When alpha-GaGeTe (temperature: 600, doping: 20) is calculated with scattering in proportion to the density of states in PBEsol with spin-orbit coupling, the n-type Seebeck coefficient S (n = 10²⁰ cm⁻³, T = 600 K, scattering rate ∝ DOS) is 1 uV/K and the S (p = 10²⁰ cm⁻³, T = 600 K, τ⁻¹ ∝ DOS) is 30 uV/K.